r2SCAN meta-GGA gives Y8C3NSe3 (R-3m) a first-neighbor distance r(Y–C) of 2.51 Å, a first-neighbor distance r(Y–N) of 2.54 Å and a first-neighbor distance r(Y–Se) of 2.88 Å.
r2SCAN meta-GGA gives Ca$_{3}$EuCl$_{4}$F$_{4}$ (P4mm) a first-neighbor distance r(Ca–F) of 2.35 Å, a first-neighbor distance r(Eu–F) of 2.48 Å, a first-neighbor distance r(Ca–Cl) of 2.97 Å and a first-neighbor distance r(Eu–Cl) of 2.98 Å.
r2SCAN+U predicts that monoclinic vanadium(III) oxide has a first-neighbor distance r(V–O) of 1.94 Å.
r2SCAN meta-GGA gives ZrAuGa (P6$_{3}$mc) a first-neighbor distance r(Au–Ga) of 2.60 Å and a first-neighbor distance r(Zr–Au) of 2.83 Å.